orthorhombic Cu$_{5}$Zn (Amm2, no. 38) was studied in r²SCAN, where its plasma frequency ω$_{p}$ equals 8.01 eV, its r.m.s. Fermi speed equals 10.1 ×10⁵ m/s, its product of electrical resistivity ρ and carrier mean free path λ equals 8.06 ×10⁻¹⁶ Ω m², its minimum plasma frequency equals 7.60 eV, its largest principal plasma frequency equals 8.57 eV and its product of bulk resistivity and mean free path (ρ$_{0λ}$) along the optimal axis equals 7.48 ×10⁻¹⁶ Ω m².